Formula, Symmetry, Case, Functional, Remark, Result
CoNi3S4, No. 215, -, r2SCAN+rVV10, -, formation energy -0.5 eV/atom
RbRe3Br10, No. 12, -, r2SCAN+rVV10, -, field gradient Vzz (Rb) 3.39 ×10²¹ V/m²; field gradient's asymmetry (Rb) 0.20; quadrupole coupling size (Rb) 11.0 MHz; highest NQR line (Rb) 5.52 MHz
TaCo, No. 221, -, DFT (LDA), not the ground state; doubtful, volume 13 Å³/atom
C15H10CdO6, No. 13, -, r2SCAN+rVV10, -, electron mass (along b) 5.8 m_e; electron mass (at 2° from c) 6.4 m_e; electron mass (at 2° from the normal to the bc plane) 12 m_e
Zr6CoPd, I4/mmm, -, DFT-r2SCAN, -, site moments (Co) 1.57 μB; site moments (Pd) -0.06 μB
W3GaC2, No. 194, pressurized to 4 GPa, MS2, -, density of states within about 0.4 eV of the Fermi level 0.599 states/eV per atom
EuCrTeO6, No. 163, T/K = 300, DFT-r2SCAN, -, median free path (heat carriers) 34 nm; median speed (heat carriers) 2.6 km/s; median lifetime (heat carriers) 12 ps
EuAu2Cl8, I422, 151Eu Mössbauer spectrum, r2SCAN+rVV10, -, isomer shift against EuF3 (Eu) -8.4 mm/s; quadrupole coupling (Eu) 7.71 mm/s; field gradient Vzz (Eu) 6.13 ×10²¹ V/m²; field gradient's asymmetry (Eu) 0.00